First-principles data

θ-copper dialuminide, dilute-limit Ru incorporation; r²SCAN (remark: it replaces Cu; with a chemical potential of -0.48 eV for the replaced atom); enthalpy of solution from the pure element: -1.26 eV
WCo7 intermetallic (P-6m2), dilute-limit Fe incorporation; r²SCAN (remark: it replaces W; with a chemical potential of 0.0 eV for the replaced atom); enthalpy of solution from the pure element: -0.93 eV
Pd3Te2 (palladium telluride) (Cmcm), dilute-limit Rh incorporation; r²SCAN (remark: it replaces Pd; with a chemical potential of -0.27 eV for the replaced atom); enthalpy of solution from the pure element: -0.11 eV
La3V2N6 (lanthanum vanadium nitride) (I4/mmm), dilute C-on-N substitution (C_N); r²SCAN (remark: with a chemical potential of -1.93 eV for the replaced atom); enthalpy of solution from the pure element: 0.44 eV
TaRu3 intermetallic (P-6m2), dilute-limit Sn incorporation; r²SCAN (remark: it replaces Ta; with a chemical potential of -1.07 eV for the replaced atom); enthalpy of solution from the pure element: -0.79 eV
C1b MnAuSb, dilute-limit Rh incorporation; r²SCAN (remark: it replaces Au; with a chemical potential of -0.23 eV for the replaced atom); enthalpy of solution from the pure element: -1.56 eV
1T-HfTe2 (P-3m1), dilute Ni solute; r2SCAN+rVV10 (remark: it replaces Hf; with a chemical potential of -2.89 eV for the replaced atom); enthalpy of solution from the pure element: 0.52 eV
KSbO3-type La3Ir3O11, dilute-limit Co incorporation; r²SCAN (remark: it replaces Ir; with a chemical potential of -0.71 eV for the replaced atom); enthalpy of solution from the pure element: -1.44 eV
WRu7 intermetallic (P-6m2), dilute-limit Mn incorporation; r²SCAN (remark: it replaces Ru; with a chemical potential of -0.01 eV for the replaced atom); enthalpy of solution from the pure element: 0.16 eV
MAX-phase Ti2AlN, dilute C-on-N substitution (C_N); r²SCAN (remark: with a chemical potential of -3.98 eV for the replaced atom); enthalpy of solution from the pure element: -2.14 eV
Mg2CoRh5B2 (P4/mbm), dilute P solute; r²SCAN (remark: it replaces Co; with a chemical potential of -0.5 eV for the replaced atom); enthalpy of solution from the pure element: -2.85 eV